Simulation summary

At the r2SCAN meta-GGA level, Ba4 Pd1 (Cmcm, No. 63) shows a unit cell volume of 1051 Å³ and a number of atoms in the cell of 20. According to HSE06 hybrid DFT, BaMg2N2O8 (P-3) has a unit cell volume (Z = 1) of 174.6 Å³. According to DFT (PBEsol), Ba6 Bi1 Cd1 Sb1 (P-6, No. 174) has a unit cell volume (Z = 1) of 377.3 Å³ and a volume per atom of 41.92 Å³. According to DFT (PBEsol), Cd4 Hg2 S1 Se5 (P3m1, No. 156) has a unit cell volume (12 atoms) of 333.3 Å³. According to GFN1-xTB (tight binding), Mo1 Nb1 Se8 W2 (Pmm2, No. 25) has a unit cell volume (Z = 1) of 223.9 Å³. According to PBE+U, B2 Na2 O7 V2 (P-31c, No. 163) has a unit cell volume (Z = 2) of 351.0 Å³. According to r2SCAN meta-GGA, Li5Fe4As4 (P4mm) has a unit cell volume of 201.2 Å³ and a number of formula units Z of 1. At the r2SCAN+D3(BJ)-ATM level, As3 Ga3 In1 P1 (P1, No. 1) shows a unit cell volume of 185.6 Å³ and a number of formula units Z of 1.